Y3Ga4Al7 (space group C2/m); DFT (r2SCAN); CIELAB lightness L*: 84; redness (a*): 0.00; CIELAB b*: 1; chroma (C*_ab): 1
LaGaSi (space group I41md); DFT (r2SCAN); CIELAB lightness L*: 73; redness (a*): 5; CIELAB b*: 2; chroma (C*_ab): 5
YIn (space group Cmcm); DFT (r2SCAN); CIELAB lightness L*: 71; redness (a*): 0.00; CIELAB b*: 9; chroma (C*_ab): 9
RaHg4 (space group I4/mmm); DFT (r2SCAN); CIELAB lightness L*: 83; redness (a*): -1; CIELAB b*: 6; chroma (C*_ab): 6
Ti2NbCu (space group P4/mmm); DFT (r2SCAN); CIELAB lightness L*: 81; redness (a*): 0.00; CIELAB b*: 4; chroma (C*_ab): 4
Ca3La5Se8 (space group R-3m); r2SCAN+rVV10; CIELAB lightness L*: 46; redness (a*): -2; CIELAB b*: 15; chroma (C*_ab): 15
Mg6GaGe2 (space group Immm); DFT (r2SCAN); CIELAB lightness L*: 72; redness (a*): -1; CIELAB b*: -15; chroma (C*_ab): 15
CaNb2Ru3 (space group P4/mmm); DFT (r2SCAN); CIELAB lightness L*: 79; redness (a*): 1; CIELAB b*: -1; chroma (C*_ab): 1
LaNi4Cu (space group P-6m2); DFT (r2SCAN); CIELAB lightness L*: 82; redness (a*): 0.00; CIELAB b*: 5; chroma (C*_ab): 5
Rh2Cu3Zn3 (space group Pmmm); DFT (r2SCAN); CIELAB lightness L*: 79; redness (a*): 1; CIELAB b*: 2; chroma (C*_ab): 2
ScVMn4 (space group R3m); DFT (r2SCAN); CIELAB lightness L*: 80; redness (a*): -1; CIELAB b*: 5; chroma (C*_ab): 5
SrCu3Pd4O12 (space group Im-3); r2SCAN+U; CIELAB lightness L*: 70; redness (a*): -1; CIELAB b*: -2; chroma (C*_ab): 2
Nb3VB7 (space group Cmcm); DFT (r2SCAN); CIELAB lightness L*: 81; redness (a*): -1; CIELAB b*: 5; chroma (C*_ab): 5
CaNiAg (space group Imma); DFT (r2SCAN); CIELAB lightness L*: 82; redness (a*): -1; CIELAB b*: -1; chroma (C*_ab): 1
La2Rh2Cd (space group P4/mbm); DFT (r2SCAN); CIELAB lightness L*: 80; redness (a*): 0.00; CIELAB b*: 1; chroma (C*_ab): 1
Hf2Ni12P7 (space group P-6); DFT (r2SCAN); CIELAB lightness L*: 73; redness (a*): 0.00; CIELAB b*: 5; chroma (C*_ab): 5
Nb9Pt4Ga (space group I4/mcm); DFT (r2SCAN); CIELAB lightness L*: 82; redness (a*): 1; CIELAB b*: 2; chroma (C*_ab): 2
Ir3B2 (space group Fdd2); DFT (r2SCAN); CIELAB lightness L*: 77; redness (a*): 1; CIELAB b*: 4; chroma (C*_ab): 4
ordered Hf0.5Ti0.5Nb7 (space group Cmmm); DFT (r2SCAN); CIELAB lightness L*: 78; redness (a*): 3; CIELAB b*: 0.00; chroma (C*_ab): 3
Ca3YMg4 (space group P4/mmm); DFT (r2SCAN); CIELAB lightness L*: 78; redness (a*): 3; CIELAB b*: 2; chroma (C*_ab): 3
Ba3Au4Bi4 (space group Immm); r2SCAN+rVV10; CIELAB lightness L*: 76; redness (a*): 1; CIELAB b*: 3; chroma (C*_ab): 3
HfTiRuRh (space group F-43m); DFT (r2SCAN); CIELAB lightness L*: 72; redness (a*): 1; CIELAB b*: -2; chroma (C*_ab): 3
Hf6C3ON2 (space group C2/m); DFT (r2SCAN); CIELAB lightness L*: 80; redness (a*): 1; CIELAB b*: 38; chroma (C*_ab): 38
CaRhGa (space group Pnma); DFT (r2SCAN); CIELAB lightness L*: 79; redness (a*): 2; CIELAB b*: 6; chroma (C*_ab): 6
MgAg2Ge (space group P4/mmm); DFT (r2SCAN); CIELAB lightness L*: 84; redness (a*): -1; CIELAB b*: -2; chroma (C*_ab): 3
SrPd3AgAu (space group P-6m2); DFT (r2SCAN); CIELAB lightness L*: 80; redness (a*): 0.00; CIELAB b*: 3; chroma (C*_ab): 3
CaAu4Ga2Sn (space group R-3m); DFT (r2SCAN); CIELAB lightness L*: 89; redness (a*): 2; CIELAB b*: -2; chroma (C*_ab): 3
CuSb2 (space group Pnnm); DFT (r2SCAN); CIELAB lightness L*: 89; redness (a*): 0.00; CIELAB b*: 2; chroma (C*_ab): 2
Hf2PdPt (space group Pmn21); DFT (r2SCAN); CIELAB lightness L*: 76; redness (a*): -1; CIELAB b*: 8; chroma (C*_ab): 8
Ba2AuIn3Sn4 (space group P-4m2); DFT (r2SCAN); CIELAB lightness L*: 80; redness (a*): 2; CIELAB b*: 0.00; chroma (C*_ab): 2
ErTl (space group Pm-3m); DFT (r2SCAN); CIELAB lightness L*: 84; redness (a*): -1; CIELAB b*: -2; chroma (C*_ab): 2
TiNb3 (space group P4/mmm); DFT (r2SCAN); CIELAB lightness L*: 77; redness (a*): 4; CIELAB b*: -1; chroma (C*_ab): 4